DFT results

With r²SCAN, we obtain for Pd3Pt (Cmmm) a d ln M/d ln V of 2.46. Calculations on Y2Co2Al (C2/c) with r²SCAN yield a d ln M/d ln V of 4.13 and a hydrostatic bulk modulus of 80.9 GPa. With r²SCAN, we obtain for VFeSi (Pnma) a d ln M/d ln V of 2.29 and a hydrostatic bulk modulus of 171 GPa. With r2SCAN+U, we obtain for BaTi3(BO3)4 (C2) a d ln M/d ln V of 0.26 and a hydrostatic bulk modulus of 135 GPa.